{"compound": "GeSiS₃", "space_group": "P2₁/c, No. 14", "method": "r²SCAN+rVV10", "exfoliation energy per unit area [meV/Å²]": 17.0, "exfoliation energy E_exf [meV per atom]": 59, "single-layer ionisation potential [eV]": 6.11, "electron affinity of the monolayer [eV]": 3.31}
{"compound": "Mg₂HgZnSe₄", "space_group": "I4̄2m, No. 121", "system": "selenium-site fluorine (FSe), in the growth that favours it most", "method": "r²SCAN+rVV10 with HSE06 band edges", "remark": "further charges may be stable", "formation energy with the Fermi level at midgap [eV]": 1.20}
{"compound": "K₃BaCu₇S₆", "space_group": "C2/m, No. 12", "method": "r²SCAN", "K a-axis RMS displacement at 298 K [Å]": 0.140, "r.m.s. amplitude of vibration of potassium parallel to the b axis at 298 K [Å]": 0.132, "r.m.s. amplitude of thermal vibration of K along the c-axis at T = 298 K [Å]": 0.129, "Ba a-axis RMS displacement at 298 K [Å]": 0.119, "r.m.s. amplitude of vibration of barium parallel to the b axis at 298 K [Å]": 0.122, "r.m.s. amplitude of thermal vibration of Ba along the c-axis at T = 298 K [Å]": 0.111}
{"compound": "Au₂InSb", "space_group": "Pm, No. 6", "method": "r²SCAN", "stiffness matrix element C46 [GPa]": -2.9}
{"compound": "YNi₄In₆", "space_group": "I4̄2m, No. 121", "method": "r²SCAN", "ε_1 at 633 nm": 8.5, "imaginary permittivity ε″ at 633 nm": 29}
{"compound": "Cs3RbAu4", "space_group": "Pm-3m", "method": "HSE06", "calculated minimum direct energy gap [eV]": 2.308}
{"compound": "BaGeMoO₅", "space_group": "C2/c, No. 15", "method": "r²SCAN+U", "occupation n_5p per Ba atom": 5.9, "band center ε_5p − E_VBM of occupied Ba states [eV]": -11.85, "occupation n_4s per Ge atom": 0.5, "band center ε_4s − E_VBM of occupied Ge states [eV]": -8.73, "occupation n_4p per Ge atom": 1.0, "band center ε_4p − E_VBM of occupied Ge states [eV]": -5.70}
{"compound": "Nb₃PoBr₇", "space_group": "P3m1, No. 156", "method": "HSE06", "calculated lowest direct bandgap [eV]": 1.43, "calculated fundamental gap including spin–orbit effects [eV]": 1.34, "calculated smallest same-k valence-to-conduction gap with SOC [eV]": 1.36}
{"compound": "Ce₂NiSe₄", "space_group": "P2₁/m, No. 11", "method": "r²SCAN", "distance to the convex hull [meV per atom]": 55, "cohesive energy [eV per atom]": 4.88, "density ρ [g/cm3]": 6.52}
{"compound": "Sr₅Mn₅O₁₃ (110)", "space_group": "P4/m, No. 83", "method": "r²SCAN+rVV10", "surface energy [J/m^2]": 1.31}
{"compound": "La₄PdPt₃", "space_group": "Pmm2, No. 25", "method": "r²SCAN", "unscreened Drude plasma energy [eV]": 4.90, "lowest bare plasma energy over all polarisations [eV]": 4.07, "lowest bulk plasmon energy [eV]": 11.22, "solar absorptance at zero transmittance [%]": 46, "daylight transmittance of a 10 nm film [%]": 34, "spectral extent of optical hyperbolicity [eV]": 0.00}
{"compound": "Y3Ni2IrIn3", "space_group": "P-62m", "method": "r²SCAN", "unscreened Drude plasma energy [eV]": 3.68, "lowest bare plasma energy over all polarisations [eV]": 3.42, "lowest bulk plasmon energy [eV]": 13.12, "solar absorptance at zero transmittance [%]": 43, "daylight transmittance of a 10 nm film [%]": 27, "spectral extent of optical hyperbolicity [eV]": 0.00}
{"compound": "trigonal MgCl₂(0001)/P-AuBr(001) interface", "method": "r²SCAN+rVV10", "work of separation W_sep [J/m^2]": 0.160, "shortest nearest-neighbour distance across the interface [Å]": 3.45, "interfacial dipole [eV]": 0.0147}
{"compound": "Ti₂RhAl₈", "space_group": "P4/mmm, No. 123", "method": "PBEsol", "calculated band-gap energy [eV]": 0.00}
{"compound": "Na(H3PO4)(H2PO4)", "space_group": "P21/c", "method": "r²SCAN", "d_NN(H–O) [Å]": 1.01, "d_NN(P–O) [Å]": 1.50, "d_NN(Na–O) [Å]": 2.33}
{"compound": "Ti₆Ge₅ (010)", "space_group": "Ibam, No. 72", "system": "terminated by Ge over Ti and, on the other side, terminated by Ti over Ge", "method": "r²SCAN", "average surface energy of the two slab faces [J/m^2]": 1.63, "mean tensile surface stress averaged over in-plane directions [N/m]": 1.9}
{"compound": "C₁₈H₂₈Br₂O₂", "space_group": "P1̄, No. 2", "method": "r²SCAN+rVV10", "E_form [eV per atom]": -0.18}
{"compound": "SrCu₂BS₄", "space_group": "I4̄2m, No. 121", "method": "r²SCAN", "400–700 nm absorption cross section per volume of a sphere in water in the small-particle limit [μm²/μm³]": 3.8, "700–1350 nm absorption cross section per volume of a sphere in water in the small-particle limit [μm²/μm³]": 15}
{"compound": "Ga₄As₃P", "space_group": "P4̄3m, No. 215", "system": "gallium-site vanadium, in the growth that favours it most", "method": "r²SCAN with HSE06 band edges", "formation energy with the Fermi level at midgap [eV]": 1.69}
{"compound": "Y₂O₂(SeO₄)", "space_group": "I4₁/acd, No. 142", "method": "r²SCAN", "peak center of the strongest Raman line [cm⁻¹]": 809, "percent of the area under the Raman spectrum due to the strongest band": 50, "Raman scattering efficiency S of the strongest mode [×10⁻⁹ per cm per sr]": 650, "total Raman scattering efficiency [×10⁻⁹ per cm per sr]": 1300, "⟨ε_∞⟩": 3.74}
{"compound": "MnO2", "space_group": "I4/m", "method": "r²SCAN+U", "magnetization M [μ_B/atom]": 0.00}
{"compound": "trigonal SbI₃", "system": "antimony-site tellurium (TeSb)", "method": "r²SCAN+rVV10 with HSE06 band edges", "emission bandwidth at 300 K for hole capture by a center of charge -1 [eV]": 0.35}
{"compound": "Ba₂PrRuO₆", "space_group": "C2/m, No. 12", "method": "r²SCAN", "paramagnetic Curie temperature θ_p with 4f moments omitted [K]": -206}
{"compound": "V₃MoO₆", "space_group": "R3, No. 146", "method": "r²SCAN", "remark": "doubtful", "E_form [eV per atom]": -2.42}